At the r2SCAN+rVV10 level, WS7F48 (space group Im-3m) shows a net magnetic moment per formula unit of 0.00 μB.
According to DFT-r2SCAN, tetragonal Ba₂SrH₄Cl₂ (space group I4/mmm) has a magnetic moment per formula unit of 0.00 μB.
At the DFT-HSE06 level, LuBiO4 (space group I-4m2) shows a net moment of 0.00 μB/formula unit.
At the DFT-r2SCAN level, LiSiSe2 (space group P-1) shows a magnetic moment of 0.00 μB per formula unit.
At the DFT-r2SCAN level, Hg2AuGaO4 (space group P2/m) shows a magnetic moment per formula unit of 0.00 μB.
At the r2SCAN+rVV10 level, tetragonal CsRh₄Pd₆Zn₄As₄ (space group I4/mmm) shows a net moment of 0.00 μB/formula unit.
At the r2SCAN+rVV10 level, monoclinic lanthanum zinc sulfide La₂ZnS₄ (space group P2₁/m) shows a magnetic moment of 0.00 μB/formula unit.
At the DFT-r2SCAN level, orthorhombic hafnium zirconium nitride HfZr₂N (space group Cmc2₁) shows a net moment per formula unit of 0.00 μB.
At the DFT-PBE level, hexagonal calcium nickel phosphide Ca₅Ni₉P₇ (space group P6̄) shows a magnetic moment of 0.00 μB per formula unit.
According to r2SCANh, orthorhombic rubidium lithium tantalum oxide Rb₂LiTaO₄ (space group Pca2₁) has a net moment per formula unit of 0.00 μB.
At the DFT-PBEsol level, ScNbMnFe (space group F-43m) shows a magnetic moment per formula unit of 0.43 μB.
At the r2SCAN+U level, triclinic iron oxide Fe₃O₅ (space group P1̄) shows a magnetic moment of 1.00 μB per formula unit.
At the DFT-r2SCAN level, CrNi2H2 (space group C2/m) shows a magnetic moment per formula unit of 0.00 μB.
According to DFT-HSE06, rhombohedral barium vanadium fluoride BaVF₆ (space group R3̄m) (remark: another spin order may be lower) has a magnetic moment of 1.00 μB per formula unit.
At the r2SCANh level, NiAs-type barium oxide (space group P6₃/mmc) shows a total magnetic moment of 0.00 μB per formula unit.
At the DFT-r2SCAN level, monoclinic Ni-Pt compound Ni₉Pt (space group P2/m) (remark: the magnetic order is undecided) shows a magnetic moment of 7.04 μB per formula unit.